{"formula": "Dy2TeSe2", "sg": "Immm", "xc": "HSE06", "formation energy per atom [eV/atom]": -1.97}
{"formula": "KNa2YBr6", "sg": "R3", "xc": "r2SCAN+rVV10", "mean atomic volume [Å^3/atom]": 32.1}
{"formula": "Tl4Ta2S11", "sg": "P-1", "case": "(001) surface, ending in Tl over S", "xc": "r2SCAN+rVV10", "mean in-plane tensile surface stress [N/m]": 0.1}
{"formula": "cerium uranium oxide (CeU2O7)", "sg": "C2/m", "xc": "r2SCAN+U", "calculated smallest direct band-gap energy Eg,dir [eV]": 0.46, "calculated energy gap including spin-orbit interaction [eV]": 0.28}
{"formula": "potassium chromium neptunium sulfide (K2CrNp2S6)", "sg": "C2/m", "xc": "r2SCAN+rVV10 shifted to the HSE06 gap", "real part of the refractive index for E ∥ a at 589 nm": 1.65, "n(589 nm, E ⊥ ab)": 2.23, "nb(589 nm)": 2.56}
{"formula": "Hf-Mo compound HfMo3", "sg": "Immm", "xc": "r2SCAN", "ε2 at 3 eV excluding the intraband (Drude) term": 22, "ε2 at 5 eV excluding the intraband (Drude) term": 16}
{"formula": "Ba2PtH6", "sg": "Cmce", "xc": "r2SCAN", "mean atomic volume [Å^3/atom]": 14.5}
{"formula": "Mg12AsTe10Br", "sg": "P-42m", "xc": "r2SCAN+rVV10", "bulk modulus B0 [GPa]": 38}